First-principles data

We ran r²SCAN on K₂Zn₃(SeO₃)₄ in No. 15 (for T = 300 K) and found that its lattice heat conductivity is 0.68 W/(m·K), its κ_L (isotopically pure) is 0.68 W/(m·K), its κ_lat (grain size 100 nm) is 0.64 W/(m·K), its phonon thermal diffusivity is 0.34 mm²/s, its constant-volume heat capacity is 2.02 MJ/(m³ K) and its heat-capacity-weighted mean anharmonic linewidth relative to frequency (%) is 7.6. When Ba3Sr2CaO6 in C2/m (at 300 K) is calculated with r²SCAN, the lattice heat conductivity is 2.2 W/(m·K), the κ_L (isotopically pure) is 2.2 W/(m·K), the κ_lat (grain size 100 nm) is 1.8 W/(m·K), the phonon thermal diffusivity is 1.1 mm²/s, the constant-volume heat capacity is 2.05 MJ/(m³ K) and the heat-capacity-weighted mean anharmonic linewidth relative to frequency (%) is 7.2.